α-quartz GeO2 in P3121, Al on Ge's site next to F on O's site
functional: PBE0
remark: Al_Ge–F_O(-2) is lower with its parts further apart
E(-2/0) - E<sub>VBM</sub>: 5.85 eV

a-AlO (atomic ratio Al:O = 40:60), point defect C<sub>O</sub>, site-to-site average
functional: DFT-r2SCAN
remark: the same calculation in HSE06 failed its lab check; a learned potential made the glass
E(+1/+2) - E<sub>VBM</sub>: 1.80 eV
E(0/+1) - E<sub>VBM</sub>: 2.01 eV
E(-1/0) - E<sub>VBM</sub>: 2.10 eV
E(-2/-1) - E<sub>VBM</sub>: 3.53 eV
E(0/+2) - E<sub>VBM</sub>: 1.90 eV
E(-1/+1) - E<sub>VBM</sub>: 2.05 eV

calcite-type scandium borate, point defect N<sub>O</sub>
functional: r2SCAN with HSE06 band edges
remark: further charges may be stable
E(+2/+3) - E<sub>VBM</sub>: 1.44 eV
E<sub>CBM</sub> - E(+2/+3): 4.86 eV
E(0/+2) - E<sub>VBM</sub>: 1.60 eV
E<sub>CBM</sub> - E(0/+2): 4.69 eV
E(-1/0) - E<sub>VBM</sub>: 2.85 eV
E<sub>CBM</sub> - E(-1/0): 3.45 eV

Ba2ScO3F in I4mm, Cl on O's site, site 2a at 0 0 0.48
functional: r2SCAN with HSE06 band edges
remark: further charges may be stable
E(0/+1) - E<sub>VBM</sub>: 4.80 eV